Computed values

Crystal, Space group, Method, Remark, Result
TmHg3, P63/mmc, r²SCAN, 4f levels left out, convex hull distance ΔE_hull 0.0 meV atom⁻¹; electronic density of states at the Fermi level N(E_F) 0.43 per eV per atom; band value of the electronic specific heat coefficient 4.08 mJ/(mol K²); mass density 14.11 g/cm³; formation energy with SOC -0.408 eV per atom
BaSrCaFeO₆, F4̄3m, r²SCAN+U, -, convex hull distance ΔE_hull 98 meV atom⁻¹; electronic density of states at the Fermi level N(E_F) 0.39 per eV per atom; band value of the electronic specific heat coefficient 9.1 mJ/(mol K²); mass density 5.11 g/cm³
Sr-Sc-In compound SrScIn₂, Pmma, r²SCAN, -, convex hull distance ΔE_hull 45 meV atom⁻¹; cohesive energy 3.17 eV per atom; electronic density of states at the Fermi level N(E_F) 0.56 per eV per atom; band value of the electronic specific heat coefficient 5.24 mJ/(mol K²); mass density 5.54 g/cm³
Sr-Pd-Sn compound SrPdSn, P6̄2m, r²SCAN, -, convex hull distance ΔE_hull 57 meV atom⁻¹; cohesive energy 3.80 eV per atom; electronic density of states at the Fermi level N(E_F) 0.44 per eV per atom; band value of the electronic specific heat coefficient 3.12 mJ/(mol K²); mass density 7.06 g/cm³; formation energy with SOC -0.747 eV per atom
PdPt8In2, Immm, r²SCAN, -, convex hull distance ΔE_hull 59 meV atom⁻¹; cohesive energy 5.21 eV per atom; electronic density of states at the Fermi level N(E_F) 0.83 per eV per atom; band value of the electronic specific heat coefficient 21.4 mJ/(mol K²); mass density 17.11 g/cm³; formation energy with SOC -0.250 eV per atom
Ba2Ag5Al5, Pmmm, r²SCAN, -, convex hull distance ΔE_hull 61 meV atom⁻¹; cohesive energy 3.28 eV per atom; electronic density of states at the Fermi level N(E_F) 0.41 per eV per atom; band value of the electronic specific heat coefficient 11.5 mJ/(mol K²); mass density 6.05 g/cm³
Ca-Sc-Pt-Al compound Ca₂ScPt₄Al₃, P4̄m2, r²SCAN, -, convex hull distance ΔE_hull 54 meV atom⁻¹; cohesive energy 5.26 eV per atom; electronic density of states at the Fermi level N(E_F) 0.55 per eV per atom; band value of the electronic specific heat coefficient 12.9 mJ/(mol K²); mass density 8.42 g/cm³; formation energy with SOC -1.074 eV per atom
DyNi2B2C, I4/mmm, r²SCAN, -, convex hull distance ΔE_hull 0.0 meV atom⁻¹; electronic density of states at the Fermi level N(E_F) 0.53 per eV per atom; band value of the electronic specific heat coefficient 7.44 mJ/(mol K²); mass density 8.11 g/cm³